Computed values

CHGNet 0.3.0 (machine-learned potential) run on tetragonal Sr₂HfZrO₆ (I4/m, No. 87) finished: volume of the conventional unit cell (20 atoms) = 282.9 Å³
GGA-PBEsol run on α-beryllium sulphate finished: unit cell volume (Z = 2) = 142.3 Å³, volume per atom = 11.86 Å³
r²SCAN run on orthorhombic Fe₅Si₃ (Cmmm, No. 65) finished: unit cell volume = 166.9 Å³, number of atoms in the cell = 16
DFT-LDA run on orthorhombic PbSn₃Te₂Se₂ (Cmmm, No. 65) finished: unit-cell volume = 455.3 Å³, number of formula units Z = 2